DFT results

Within r²SCAN+rVV10, C10H10ClNO3 in P21 is found to have a band gap pressure coefficient of -88.8 meV/GPa, a computed ∂Eg/∂(ln V) of 1.21 eV, a computed volume deformation potential of the minimum direct band gap of 1.16 eV and a hydrostatic bulk modulus of 13.6 GPa.
Within r²SCAN, tetragonal gallium(III) phosphide (GaP) in P42/mnm is found to have a band gap pressure coefficient of 12.4 meV/GPa, a computed ∂Eg/∂(ln V) of -0.99 eV, a computed volume deformation potential of the minimum direct band gap of 2.07 eV and a hydrostatic bulk modulus of 80.2 GPa. As measured, GaP (F-43m) has a pressure slope of the gap of -14 meV/GPa (indirect) and a bulk modulus of 88 GPa (293 K).